Calculated properties

According to PBEsol, the (0001) surface of MoPb2 (space group P6222) (12.6 Å film) (remark: doubtful: the cell's symmetry or starting geometry may have kept it from a lower structure) has an average nearest-neighbor distance of 2.851 Å, a slab thickness between the outermost nuclei of 10.52 Å and a shortest interatomic distance of 2.701 Å.
At the r²SCAN+rVV10 level, BaPbF₆ (space group C2/m, No. 12) shows a formation energy per atom of -2.98 eV per atom.
At the a learned potential, quasi-harmonic to first order, on a structure that the potential relaxed and DFT didn't level, HoIn₉ (space group Cmmm, No. 65) shows an αL (directional avg., 300 K, ML potential) of 26.2 10⁻⁶/K, a Grüneisen γ (300 K, ML potential) of 2.34, a MLIP-predicted isochoric thermal pressure coefficient at room temperature of 3.84 MPa/K, a MLIP-predicted coefficient of thermal expansion αa at room temperature of 39.4 10⁻⁶/K, a MLIP-predicted axial thermal expansion coefficient αb at room temperature of 19.3 10⁻⁶/K and an αc (300 K, MLIP) of 19.9 10⁻⁶/K.
According to r2SCAN, CaMnPb (space group P6̄2m, No. 189) has a theoretical density of 6.55 g/cc, a signed distance to the hull of all other phases (positive above) of 60 meV atom⁻¹, a cohesion energy of 3.09 eV per atom and a density of states at the Fermi energy of 0.05 per eV per atom.